Computed values

We ran r²SCAN shifted to the HSE06 gap on Sr₂Cu₂GaAlO₇ (Ima2, No. 46) and found that its static refractive index n(0) is 2.02, its electronic dielectric constant is 4.06, its n(589 nm) is 2.11, its Δn (long-wavelength limit) is 0.266, its birefringence Δn at 589 nm is 0.366 and its νd is 12.
When the V(N) defect in Zn₄P₆N₁₂S (I-43m, No. 217) is calculated with DD-RSH-CAM (remark: further charges may be stable), the trap level Et − Ev (3-/2-) is 6.64 eV and the trap depth Ec − Et (3-/2-) is 0.20 eV.
When Ba₆Mg₂₃In (Fm-3m, No. 225) is calculated with DFT (r2SCAN), the elastic tensor component C11 is 45.7 GPa, the elastic tensor component C12 is 16.9 GPa and the elastic tensor component C44 is 14.8 GPa.
We ran DFT (r2SCAN) on CuGaTeS (I2₁2₁2₁, No. 24) and found that its r²SCAN energy gap without spin-orbit interaction is 0.68 eV.
We ran DFT (r2SCAN) on Cu₃Sn (Cmcm, No. 63) (remark: metallic, and in good metals electrons carry most of the heat) and found that its K/μ is 2.69, its longitudinal speed of sound is 4.51 km/s, its shear wave velocity is 2.25 km/s, its average sound velocity is 2.52 km/s, its characteristic Debye temperature Θ is 312 K and its minimum lattice contribution to the thermal conductivity is 0.86 W/m·K.
We ran r²SCAN+rVV10 with HSE06 band edges on the In(Sb) defect in wurtzite InSb (Δμ at the growth limit of lowest defect ΔHf) and found that its defect formation energy with EF halfway between the VBM and CBM is 1.38 eV.
When Sc2CBr2 (P-3m1) is calculated with r²SCAN+rVV10, the Sc 3d electron count per atom (filled states) is 1.7, the C 2p electron count per atom (filled states) is 3.6, the DOS-weighted average of E − E_VBM over occupied C 2p states is -1.02 eV, the Br 4p electron count per atom (filled states) is 5.4 and the DOS-weighted average of E − E_VBM over occupied Br 4p states is -3.23 eV.
When RbNa₂LaBr₆ (R3, No. 146) is calculated with r²SCAN+rVV10, the energy above the ground-state hull is 62 meV/atom, the cohesive energy is 3.62 eV atom⁻¹ and the mass density is 3.64 g/cm3.
When NdSm3S6 (P21/m) is calculated with r²SCAN+rVV10 shifted to the HSE06 gap (remark: 4f levels left out), the computed absorption onset relative to the band gap is 0.60 eV, the energy at which direct absorption first reaches 10 per micrometre is 3.60 eV, the absorption coefficient at 589 nm from direct transitions is 0.049 per μm and the photovoltaic efficiency limit of a 0.5 μm film from direct optical transitions is 10.8 %.
When interstitial Mg in Mg2Mo3O8 (P63mc) is calculated with hybrid DFT (HSE06) (remark: further charges may be stable), the trap level Et − Ev (+/2+) is 1.20 eV and the trap depth Ec − Et (+/2+) is 0.70 eV.
When SrSn₂Se₄ (I222, No. 23) is calculated with hybrid DFT (HSE06), the computed bandgap is 1.42 eV.
We ran DFT (r2SCAN) on Cr₅SnSe₈ (Cm, No. 8) and found that its vib. free energy (50 K) is 29 meV/atom, its vib. free energy (100 K) is 25 meV/atom, its vib. free energy (200 K) is 4 meV/atom, its vib. free energy (298 K) is -28 meV/atom, its vib. free energy (600 K) is -167 meV/atom and its vib. free energy (1000 K) is -412 meV/atom.